First-principles data

In3Se (space group R-3m), (10-10) surface, 5.7 Å film by DFT-LDA (remark: doubtful: it includes the strain energy of another functional's geometry) → surface energy per unit area 0.5 J m⁻²
RbKAgP (space group P21/m) by r2SCAN+rVV10 → hole effective mass mh* at 6° to the [101] axis 3.2 m_0, hole effective mass along [010] 4.0 m_0, hole effective mass mh* at 3° to the [10−1] axis 9.8 m_0
Ce4TiO4Te4 (space group C2/m) by r2SCAN meta-GGA → computed SOC-corrected band gap 0.00 eV
MgLaYO4 (space group Aem2) by DFT (PBEsol) (remark: doubtful) → directional harmonic mean hole mass ⟨1/mh*⟩⁻¹ 1.793 m_0